Simulation summary

| compound | symmetry | method | result |
|---|---|---|---|
| rhombohedral AlF$_3$ | - | revPBE | conventional cell volume (hexagonal axes, 24 atoms) 288.6 Å³ |
| Ba$_2$YRuO$_6$ | Fm$\bar{3}$m, No. 225 | r²SCAN+rVV10 | unit cell volume (Z = 4) 577.2 Å³ |
| TaIrSn | F$\bar{4}$3m, No. 216 | PET-OMat-S (machine-learned potential) | volume of the unit cell 241.7 Å³; number of atoms in the cell 12; volume per atom 20.14 Å³ |
| K$_3$TaTe$_2$Se$_2$ | Pnma, No. 62 | r²SCAN+rVV10 | unit cell volume 1135 Å³; number of atoms in the cell 32 |
| Ca$_2$ZrTaO$_6$ | P4/mmm, No. 123 | DFT (PBEsol) | cell volume (10 atoms) 131.8 Å³ |
| NaGaSe$_2$ | I4/mcm, No. 140 | DFT (PBEsol) | unit cell volume 358.7 Å³; number of atoms in the cell 16; volume per atom 22.42 Å³ |
| KCr$_5$S$_8$ | C2/m, No. 12 | DFT (PBE) | unit-cell volume 509.6 Å³; number of formula units Z 2; volume per atom 18.20 Å³ |
| BaCuP | P63/mmc | HSEsol | unit cell volume (Z = 2) 136.4 Å³; volume per atom 22.74 Å³ |
| ordered Cd$_{0.8}$Zn$_{0.2}$Te | R3m, No. 160 | r²SCAN+rVV10 | unit cell volume (hexagonal axes) 999.6 Å³; number of atoms in the cell 30 |
| SrCaAu$_2$In$_2$ | C2/m, No. 12 | MACE-MPA-0 (machine-learned potential) | unit cell volume (12 atoms) 317.6 Å³ |
| WN2 | P-6m2 | PET-OMAD-S (machine-learned potential) | volume of the conventional unit cell 28.30 Å³; number of formula units Z 1 |
| AuGa$_2$ | Fm$\bar{3}$m, No. 225 | r2SCAN meta-GGA | volume of the conventional unit cell (Z = 4) 227.3 Å³ |